DFT results

Within DFT (r2SCAN), In₂CuBa in Cmcm is found to have an elastic constant (C11) of 77.1 GPa, an elastic constant (C12) of 31.4 GPa, an elastic constant (C13) of 33.7 GPa, an elastic constant (C22) of 60.3 GPa, an elastic constant (C23) of 21.9 GPa and an elastic constant (C33) of 83.5 GPa.
NaC6O2Br4 in P21/c was studied in r²SCAN+rVV10, where its elastic constant (C44) equals 8.7 GPa, its elastic constant (C55) equals 9.3 GPa, its elastic constant (C66) equals 8.4 GPa, its elastic constant (C15) equals -2.0 GPa, its elastic constant (C25) equals -3.5 GPa and its elastic constant (C35) equals -0.5 GPa.